Calculated properties

| Formula | Space group | Method | Result |
|---|---|---|---|
| YMn4Ge6 | I-42m | r²SCAN | convex hull distance ΔE_hull 189 meV per atom; cohesive energy per atom 3.80 eV per atom; density of states at the Fermi level 0.30 per eV per atom; bare Sommerfeld coefficient 7.7 mJ/(mol K²); density 6.73 g/cm³ |
| PtRh₂Mg₂Sc₅ | P4/mbm, tetragonal | r²SCAN | convex hull distance ΔE_hull 69 meV per atom; cohesive energy per atom 4.70 eV per atom; density of states at the Fermi level 0.88 per eV per atom; bare Sommerfeld coefficient 20.6 mJ/(mol K²); density 5.49 g/cm³; formation enthalpy with spin-orbit coupling -0.679 eV per atom |
| Sn₂Ti₆Sb | P6̄2m, hexagonal | r²SCAN | convex hull distance ΔE_hull 66 meV per atom; cohesive energy per atom 4.50 eV per atom; density of states at the Fermi level 0.47 per eV per atom; bare Sommerfeld coefficient 9.99 mJ/(mol K²); density 6.28 g/cm³; formation enthalpy with spin-orbit coupling -0.373 eV per atom |
| NiHf₂N | Cmcm, orthorhombic | r²SCAN | convex hull distance ΔE_hull 74 meV per atom; cohesive energy per atom 6.68 eV per atom; density of states at the Fermi level 0.44 per eV per atom; bare Sommerfeld coefficient 4.16 mJ/(mol K²); density 12.88 g/cm³; formation enthalpy with spin-orbit coupling -1.143 eV per atom |
| Rh₃MgLa₂Ge₄ | P4̄m2, tetragonal | r²SCAN | convex hull distance ΔE_hull 56 meV per atom; cohesive energy per atom 4.97 eV per atom; density of states at the Fermi level 0.59 per eV per atom; bare Sommerfeld coefficient 14.0 mJ/(mol K²); density 7.70 g/cm³ |
| CuPd₆Cr₂ | Fmmm, orthorhombic | r²SCAN | convex hull distance ΔE_hull 10 meV per atom; cohesive energy per atom 4.08 eV per atom; density of states at the Fermi level 0.76 per eV per atom; bare Sommerfeld coefficient 16.11 mJ/(mol K²); density 10.38 g/cm³ |
| GaCo₆V | P4/mmm, tetragonal | r²SCAN | convex hull distance ΔE_hull 130 meV per atom; cohesive energy per atom 4.51 eV per atom; density of states at the Fermi level 0.82 per eV per atom; bare Sommerfeld coefficient 15.52 mJ/(mol K²); density 8.72 g/cm³ |
| Zn₄CeSr | Imm2, orthorhombic | r²SCAN | convex hull distance ΔE_hull 12 meV per atom; cohesive energy per atom 2.23 eV per atom; density of states at the Fermi level 0.79 per eV per atom; bare Sommerfeld coefficient 11.16 mJ/(mol K²); density 6.03 g/cm³ |
| AuSc₃N | Pm3̄m, cubic | r²SCAN | convex hull distance ΔE_hull 44 meV per atom; cohesive energy per atom 5.35 eV per atom; density of states at the Fermi level 1.21 per eV per atom; bare Sommerfeld coefficient 14.25 mJ/(mol K²); density 6.82 g/cm³; formation enthalpy with spin-orbit coupling -1.312 eV per atom |
| CoPt6Al | P4/mmm | r²SCAN | convex hull distance ΔE_hull 20 meV per atom; cohesive energy per atom 5.71 eV per atom; density of states at the Fermi level 0.74 per eV per atom; bare Sommerfeld coefficient 14.00 mJ/(mol K²); density 17.83 g/cm³; formation enthalpy with spin-orbit coupling -0.392 eV per atom |
| Re₂NaO₂Cl₆ | Immm, orthorhombic | r2SCAN+rVV10 | convex hull distance ΔE_hull 3 meV per atom; cohesive energy per atom 4.15 eV per atom; density of states at the Fermi level 0.20 per eV per atom; bare Sommerfeld coefficient 5.2 mJ/(mol K²); density 4.90 g/cm³; formation enthalpy with spin-orbit coupling -1.353 eV per atom |
| PdCuAsS₂ | Cmc2₁, orthorhombic | r²SCAN | convex hull distance ΔE_hull 0.0 meV per atom; cohesive energy per atom 3.73 eV per atom; density of states at the Fermi level 0.29 per eV per atom; bare Sommerfeld coefficient 3.40 mJ/(mol K²); density 5.82 g/cm³ |
| Ru₂CaPN | Cmcm, orthorhombic | r²SCAN | convex hull distance ΔE_hull 107 meV per atom; cohesive energy per atom 5.34 eV per atom; density of states at the Fermi level 0.34 per eV per atom; bare Sommerfeld coefficient 4.05 mJ/(mol K²); density 6.68 g/cm³ |
| UNiKS₃ | Cmcm, orthorhombic | r²SCAN | convex hull distance ΔE_hull 0.0 meV per atom; cohesive energy per atom 4.79 eV per atom; density of states at the Fermi level 0.26 per eV per atom; bare Sommerfeld coefficient 3.72 mJ/(mol K²); density 5.18 g/cm³; formation enthalpy with spin-orbit coupling -1.487 eV per atom |
| Ag₂Co₂Y₅ | P1̄, triclinic | r²SCAN | convex hull distance ΔE_hull 62 meV per atom; cohesive energy per atom 4.11 eV per atom; density of states at the Fermi level 0.82 per eV per atom; bare Sommerfeld coefficient 17.37 mJ/(mol K²); density 6.10 g/cm³ |
| EuLiK₂I₆ | Fm3̄m, cubic | r2SCAN+rVV10 | convex hull distance ΔE_hull 99 meV per atom; cohesive energy per atom 2.89 eV per atom; density of states at the Fermi level 0.65 per eV per atom; bare Sommerfeld coefficient 15.4 mJ/(mol K²); density 3.96 g/cm³; formation enthalpy with spin-orbit coupling -1.426 eV per atom |
| CrMoWV | F4̄3m, cubic | r²SCAN | convex hull distance ΔE_hull 96 meV per atom; cohesive energy per atom 5.43 eV per atom; density of states at the Fermi level 0.62 per eV per atom; bare Sommerfeld coefficient 5.88 mJ/(mol K²); density 11.17 g/cm³; formation enthalpy with spin-orbit coupling 0.016 eV per atom |
| V2PdPt | P4/mmm | r²SCAN | convex hull distance ΔE_hull 59 meV per atom; cohesive energy per atom 5.22 eV per atom; density of states at the Fermi level 0.91 per eV per atom; bare Sommerfeld coefficient 8.56 mJ/(mol K²); density 11.79 g/cm³; formation enthalpy with spin-orbit coupling -0.434 eV per atom |
| SnGaTlSe₃ | Cmcm, orthorhombic | r2SCAN+rVV10 | convex hull distance ΔE_hull 76 meV per atom; cohesive energy per atom 3.36 eV per atom; density of states at the Fermi level 0.008 per eV per atom; bare Sommerfeld coefficient 0.114 mJ/(mol K²); density 6.25 g/cm³; formation enthalpy with spin-orbit coupling -0.505 eV per atom |
| FeNi5Sb | P4/mmm | r²SCAN | convex hull distance ΔE_hull 91 meV per atom; cohesive energy per atom 4.41 eV per atom; density of states at the Fermi level 0.61 per eV per atom; bare Sommerfeld coefficient 10.08 mJ/(mol K²); density 8.68 g/cm³; formation enthalpy with spin-orbit coupling -0.055 eV per atom |
| Ag₃KF₆ | Cmmm, orthorhombic | r²SCAN | convex hull distance ΔE_hull 22 meV per atom; cohesive energy per atom 3.11 eV per atom; density of states at the Fermi level 0.14 per eV per atom; bare Sommerfeld coefficient 3.4 mJ/(mol K²); density 4.78 g/cm³ |
| LaIrAl2 | R-3m | r²SCAN | convex hull distance ΔE_hull 78 meV per atom; cohesive energy per atom 5.35 eV per atom; density of states at the Fermi level 0.67 per eV per atom; bare Sommerfeld coefficient 6.32 mJ/(mol K²); density 7.43 g/cm³; formation enthalpy with spin-orbit coupling -0.792 eV per atom |
| MgPd3P | P21/c | r²SCAN | convex hull distance ΔE_hull 64 meV per atom; cohesive energy per atom 4.07 eV per atom; density of states at the Fermi level 0.43 per eV per atom; bare Sommerfeld coefficient 5.10 mJ/(mol K²); density 7.90 g/cm³ |
| Mn₆V₅Ti | Cmmm, orthorhombic | r²SCAN | convex hull distance ΔE_hull 9 meV per atom; cohesive energy per atom 4.16 eV per atom; density of states at the Fermi level 0.52 per eV per atom; bare Sommerfeld coefficient 14.6 mJ/(mol K²); density 6.63 g/cm³ |
| Pd₁₁Mn | Immm, orthorhombic | r²SCAN | convex hull distance ΔE_hull 0.0 meV per atom; cohesive energy per atom 4.16 eV per atom; density of states at the Fermi level 1.02 per eV per atom; bare Sommerfeld coefficient 28.8 mJ/(mol K²); density 11.36 g/cm³ |
| GaNiMn₂C | P4/mmm, tetragonal | r²SCAN | convex hull distance ΔE_hull 114 meV per atom; cohesive energy per atom 4.44 eV per atom; density of states at the Fermi level 0.42 per eV per atom; bare Sommerfeld coefficient 4.95 mJ/(mol K²); density 7.14 g/cm³ |
| Zn₂Au₈Hf | C2/m, monoclinic | r²SCAN | convex hull distance ΔE_hull 29 meV per atom; cohesive energy per atom 3.60 eV per atom; density of states at the Fermi level 0.28 per eV per atom; bare Sommerfeld coefficient 7.2 mJ/(mol K²); density 16.65 g/cm³; formation enthalpy with spin-orbit coupling -0.280 eV per atom |
| Zr₆CN₂ | P3̄1m, trigonal | r²SCAN | convex hull distance ΔE_hull 41 meV per atom; cohesive energy per atom 6.84 eV per atom; density of states at the Fermi level 0.50 per eV per atom; bare Sommerfeld coefficient 10.71 mJ/(mol K²); density 6.50 g/cm³ |
| ordered LaSb₀.₂₅P₀.₇₅ | Pmmm, orthorhombic | r2SCAN+rVV10 | convex hull distance ΔE_hull 46 meV per atom; cohesive energy per atom 5.49 eV per atom; density of states at the Fermi level 0.04 per eV per atom; bare Sommerfeld coefficient 0.18 mJ/(mol K²); density 5.43 g/cm³; formation enthalpy with spin-orbit coupling -1.701 eV per atom |
| Al₄Pt₃RhLa₂ | P4̄m2, tetragonal | r²SCAN | convex hull distance ΔE_hull 25 meV per atom; cohesive energy per atom 5.63 eV per atom; density of states at the Fermi level 0.64 per eV per atom; bare Sommerfeld coefficient 15.0 mJ/(mol K²); density 9.27 g/cm³; formation enthalpy with spin-orbit coupling -1.158 eV per atom |
| AuPt₂Ca₂ | C2/c, monoclinic | r²SCAN | convex hull distance ΔE_hull 34 meV per atom; cohesive energy per atom 4.71 eV per atom; density of states at the Fermi level 0.26 per eV per atom; bare Sommerfeld coefficient 3.10 mJ/(mol K²); density 10.42 g/cm³; formation enthalpy with spin-orbit coupling -0.893 eV per atom |
| Al₃GaPt₄Y₂ | P4̄m2, tetragonal | r²SCAN | convex hull distance ΔE_hull 29 meV per atom; cohesive energy per atom 5.63 eV per atom; density of states at the Fermi level 0.50 per eV per atom; bare Sommerfeld coefficient 11.8 mJ/(mol K²); density 10.13 g/cm³; formation enthalpy with spin-orbit coupling -1.158 eV per atom |